1. KLiF2 [P4/mmm]: DFT-LDA unit cell volume 56.22 Å³, number of formula units Z 1
2. PtAgPb [Imma]: DFT-LDA unit cell volume 229.9 Å³, number of formula units Z 4
3. Rb3Zr2Cl9 [P63/mmc]: HSEsol unit cell volume (Z = 2) 804.4 Å³, volume per atom 28.73 Å³
4. TaPt2Ni [I-4m2]: DFT (PBEsol) unit cell volume 114.7 Å³, number of atoms in the cell 8